Calculated properties

When Pt substituting for Ag in Au5Ag (P-6m2) (1 in 4) is calculated with r2SCAN, the substitution energy is 0.17 eV.

We ran PET-OMAD-S (machine-learned potential) on As-site In in Cu3AsS4 (P-43m, No. 215) (substitution level 1/4) and found that its substitution energy is -1.26 eV.

When Al-site vanadium (6-fold site) in δ-Pd2Al3 (P-3m1, No. 164) (substitution level 1/18) is calculated with PBEsol, the substitution energy is 2.39 eV.

We ran AM05 on Se-site As (site 4 of 6) in TeSe3O (P1, No. 1) (substitution level 1/18) (remark: doubtful: it includes the strain energy of another functional's geometry) and found that its substitution energy is 1.10 eV.

When Ge-site Te in chalcopyrite ZnGeP2 (substitution level 1/8) is calculated with MACE-MPA-0+D3(BJ) (machine-learned potential), the substitution energy is 2.26 eV.

When Pt-site Rh in Sr2PtH4 (I4/mmm, No. 139) (substitution level 1/5) is calculated with HSE06 (remark: doubtful: it includes the strain energy of another functional's geometry), the substitution energy is 1.59 eV.

When In-site Pb in InGaS3 (P6_1, No. 169) (substitution level 1/6) is calculated with MS-PBEl (remark: doubtful: it includes the strain energy of another functional's geometry), the substitution energy is 1.39 eV.

When Mo-site Mn in TaMoN (P4/nmm, No. 129) (substitution level 1/8) is calculated with r2SCAN, the substitution energy is 0.71 eV.

We ran PET-OMAD-S (machine-learned potential) on W-site Ti in Bi2WO6 (Aea2, No. 41) (substitution level 1/4) and found that its substitution energy is 1.02 eV.

When Cr substituting for Si in SiO2 (P6322) (1 in 12) is calculated with PBEsol, the substitution energy is 4.05 eV.

We ran vdW-DF-C09 on Se-site Cl (site 4 of 4) in TaW3S4Se4 (Cm, No. 8) (substitution level 1/8) (remark: doubtful: it includes the strain energy of another functional's geometry) and found that its substitution energy is -1.42 eV.

We ran r2SCAN on La-site Lu in La2Zn3Ga4Sn (C222, No. 21) (substitution level 1/6) and found that its substitution energy is 1.37 eV.

When Ag-site Pt (next to 5 Ag, 4 Sc and 1 Ti) in ScTiAg4 (P4/mmm, No. 123) (substitution level 1/16) is calculated with r2SCAN, the substitution energy is -1.84 eV.

When Mg-site Zn (site 1 of 2) in Mg3In2Ge3N8 (P-4, No. 81) (substitution level 1/6) is calculated with HSE06, the substitution energy is 1.45 eV.

We ran HSE06 on Nb-site W (8-fold site) in TaNb6Ru7 (P-1, No. 2) (substitution level 1/12) (remark: doubtful: the cell isn't fully relaxed) and found that its substitution energy is 1.36 eV.

We ran MACE-MPA-0 (machine-learned potential) on Ge-site Ga in SnGe2As4 (P-42m, No. 111) (substitution level 1/8) and found that its substitution energy is -0.56 eV.